Simulation summary

formula & space group & method & result \\
\hline
Cs2 F6 Ni1 Pd1 & I4/mmm & r²SCAN+U & unit-cell volume (Z = 2) 341.6 Å³; volume per atom 17.08 Å³ \\
As1 Hf1 & P4/nmm & HSE06 & unit cell volume 78.39 Å³; number of atoms in the cell 4; volume per atom 19.60 Å³ \\